DFT-LDA predicts that CdPb₆STe₆ in No. 160 has an electron effective mass m* of 0.14 m₀. r²SCAN+rVV10 gives In₂Pb₃Cl₈ in No. 12 an electron effective mass m* of 0.56 m₀. r²SCAN+rVV10 gives C₆H₃₄B₂₀N₂O₂ in No. 2 an electron effective mass m* of 27.00 m₀. PBEsol+D3(BJ) gives PbNa₂I₄ in No. 65 an electron effective mass m* of 0.45 m₀. r²SCAN gives RbHg2GaF8 in P-1 an electron effective mass m* of 0.60 m₀. r²SCAN+rVV10 predicts that AgAcBaS₃ in No. 63 has an electron effective mass m* of 0.71 m₀. r²SCAN predicts that Pb₂TiCaO₆ in No. 216 has an electron effective mass m* of 0.37 m₀. MS1 gives Sc2InAl2N5 in I4mm an electron effective mass m* of 0.36 m₀.